Calculations on ordered Mg0.75Zn0.25Se0.5Te0.5 [Pmm2, No. 25] with r²SCAN+SOC yield a cell volume V of 230.2 Å³ and a number of atoms in the cell of 8.

With r2SCAN, we obtain for CNbSnTa [P-3m1, No. 164] a unit cell volume (8 atoms) of 126.2 Å³.

Calculations on CoCuNi2 [P4mm, No. 99] with EAM (force field) yield a conventional cell volume of 44.68 Å³ and a number of atoms in the cell of 4.

Calculations on C4CaO4 [I41/amd, No. 141] with CHGNet 0.3.0 (machine-learned potential) yield a cell volume of 496.4 Å³ and a number of formula units Z of 4.

Calculations on fcc Cu with SCAN yield a volume of the unit cell (4 atoms) of 45.38 Å³.

With r2SCAN, we obtain for α-Sb2Zr a volume of the conventional unit cell of 594.5 Å³, a number of atoms in the cell of 24 and a volume per atom of 24.77 Å³.

Calculations on ilmenite LiNbO3 with CHGNet 0.3.0+D3(BJ) (machine-learned potential) yield a cell volume V (hexagonal axes, 30 atoms) of 333.3 Å³ and a volume per atom of 11.11 Å³.

With HSE06, we obtain for AgNbO3 [P4mm, No. 99] a volume of the unit cell of 62.39 Å³ and a number of formula units Z of 1.